First-principles data

| Compound | Space group | Functional | Result |
|---|---|---|---|
| Mn₃HgS₂Te₂ | P3m1, trigonal | PET-OMat-S (machine-learned potential) | cell volume 222.3 Å³; number of formula units Z 1; volume per atom 27.79 Å³ |
| SnSi₃CGe₃ | Amm2, orthorhombic | PBEsol | cell volume (Z = 2) 294.2 Å³ |
| cesium bismuth neptunium sulfide Cs₂Bi₂NpS₆ | C2/m, monoclinic | r2SCAN+rVV10 | cell volume (22 atoms) 702.9 Å³ |
| Sr-Pt-Al compound SrPt₃Al₂ | P6/mmm, hexagonal | PBE | cell volume 111.8 Å³; number of atoms in the cell 6 |
| cadmium gallium bismuth telluride CdGaBiTe | R3m, rhombohedral | optB88-vdW | cell volume (hexagonal axes, Z = 3) 421.1 Å³; volume per atom 35.09 Å³ |
| Tc₆Ti₂Mn₃Cu₃Ca₂O₂₄ | P1, triclinic | r2SCAN+U | cell volume (Z = 1) 428.0 Å³ |
| sodium calcium bromide NaCa₂Br₅ | Cmcm, orthorhombic | HSE06 | cell volume (Z = 4) 1163 Å³ |
| titanium iron germanide Ti₅Fe₈Ge₃ | Pm3̄m, cubic | r²SCAN | cell volume (Z = 1) 192.6 Å³ |
| δ-tantalum mononitride | Fm3̄m, cubic | PBE | cell volume 86.16 Å³; number of formula units Z 4 |
| sodium lanthanum rhenium oxide NaLaRe₂O₆ | Pmn2₁, orthorhombic | r²SCAN | cell volume 240.4 Å³; number of atoms in the cell 20; volume per atom 12.02 Å³ |
| yttrium platinum oxide Y₄Pt₄O₁₃ | Imm2, orthorhombic | r²SCAN | cell volume (Z = 2) 519.1 Å³ |
| indium manganese tin telluride In₂MnSnTe₄ | I4̄2m, tetragonal | PBEsol | cell volume (Z = 2) 466.1 Å³ |
| half-Heusler PdScSb | - | LDA | cell volume (12 atoms) 241.7 Å³ |
| V-Fe-Pt-Pd compound VFePtPd | I4̄m2, tetragonal | SevenNet-l3i5 (machine-learned potential) | cell volume (8 atoms) 110.3 Å³ |
| barium lanthanum nitride Ba₂LaN₂ | C2/m, monoclinic | rev-vdW-DF2 | cell volume 267.6 Å³; number of formula units Z 2 |
| Rh5Cu2 | Immm | r2SCAN+D3(BJ) | cell volume 181.9 Å³; number of formula units Z 2 |
| Mo2V2STe7 | P3m1 | rev-vdW-DF2 | cell volume (12 atoms) 290.1 Å³ |
| In4BiSb3 | P-43m | r2SCAN+rVV10 | cell volume 283.4 Å³; number of atoms in the cell 8 |
| In₇HfV₇O₃₂C | Cm, monoclinic | r2SCANh | cell volume 1251 Å³; number of formula units Z 2 |
| B₄P₃Bi | I4̄2m, tetragonal | optB88-vdW | cell volume 223.0 Å³; number of formula units Z 2 |
| Ge₃SnSe₂Te₂ | P4/mmm, tetragonal | r²SCAN | cell volume 208.1 Å³; number of formula units Z 1 |
| Zn₄Sn₂SSe₅ | Cm, monoclinic | PBEsol | cell volume (24 atoms) 597.5 Å³; volume per atom 24.90 Å³ |
| Mg-Ga-Sn compound Mg₄GaSn | P4/mmm, tetragonal | PET-MAD-S 1.6 (machine-learned potential) | cell volume (Z = 1) 144.4 Å³ |
| gadolinium molybdenum oxide Gd₂Mo₂O₇ | Fd3̄m, cubic | r²SCAN | cell volume 1109 Å³; number of formula units Z 8 |